r²SCAN run on monoclinic In1 Sc1 Se1 Te1 [Pm, monoclinic], 1 + 1 superlattice finished: mean distance from Sc to its 6 nearest neighbours = 2.926 Å, mean distance from In to its 6 nearest neighbours = 3.081 Å